DFT results

| Crystal | Space group | Method | Conventional cell volume (Z = 1) [Å³] | Volume per atom [Å³] |
|---|---|---|---|---|
| tetragonal PdCoGaAl | P4mm, #99 | DFT-PBEsol | 51.15 | 12.79 |